Formula, Symmetry, System, Functional, Depth of empty surface states below the conduction band minimum [eV], Scalar surface stress ½ Tr f (positive if tensile) [N/m]
Na₃GaS₃, "P2₁/c, No. 14", "(10-2) facet, Na termination above Na and 2 S", r2SCAN, 0.20, 0.1